Computed values

At the DFT (r2SCAN) level, GaAuMn6Nb4 (P-3m1) shows a bulk modulus B0 of 127 GPa.
At the r2SCAN+U level, CaMnB2O5 (P21/c) shows a bulk modulus B0 of 105 GPa.
At the DFT (r2SCAN) level, Fe6BP (C2) shows a bulk modulus B0 of 184 GPa.
At the DFT-PBEsol level, InAlZnY3 (I4/mmm) shows a bulk modulus B0 of 68 GPa.
According to DFT-PBEsol, PbCdAu6 (Pmm2) has a bulk modulus B0 of 115 GPa.
At the DFT (r2SCAN) level, Ta2Zr3C5 (R-3m) shows a bulk modulus B0 of 273 GPa.
According to DFT (r2SCAN), Cu2YLaO2S2 (P4mm) has a bulk modulus B0 of 94 GPa.
According to DFT-PBEsol, Hf2Ni4ZnAl (P-3m1) has a bulk modulus B0 of 169 GPa.